DFT results

MnAlB [#65]
functional: DFT-r2SCAN
volume of the conventional unit cell (Z = 4): 130.4 Å³

Pd3Zn5 [#69]
functional: DFT-r2SCAN
volume of the unit cell (Z = 4): 447.0 Å³

LiAlTeCl2 [#31]
functional: DFT-r2SCAN
unit cell volume: 278.5 Å³
number of formula units Z: 2

ZrHfSe4 [#115]
functional: DFT-PBE
volume of the unit cell (6 atoms): 144.5 Å³

SrPbPI [#25]
functional: PBE+D3(BJ)
volume of the unit cell: 172.8 Å³
number of atoms in the cell: 4

LiCu3SiTe4 [#62]
functional: DFT-r2SCAN
volume of the conventional unit cell: 887.4 Å³
number of atoms in the cell: 36
volume per atom: 24.65 Å³

RaCd2Sb2 [#164]
functional: DFT-PBEsol
cell volume V: 163.3 Å³
number of formula units Z: 1
volume per atom: 32.66 Å³

Pd3PtGe2Si2 [Pm]
functional: DFT-PBE
cell volume V: 128.4 Å³
number of atoms in the cell: 8

KNa5I6 [C2/m]
functional: r2SCAN+rVV10
cell volume V (Z = 2): 825.8 Å³

SrAcAgS3 [Cmcm]
functional: r2SCAN+rVV10
unit cell volume (Z = 4): 620.6 Å³

CaReO3 [#62]
functional: DFT-r2SCAN
volume of the unit cell: 234.0 Å³
number of atoms in the cell: 20

Ga4Sc3AlO12 [#1]
functional: r2SCAN+rVV10
cell volume: 223.7 Å³
number of formula units Z: 1
volume per atom: 11.19 Å³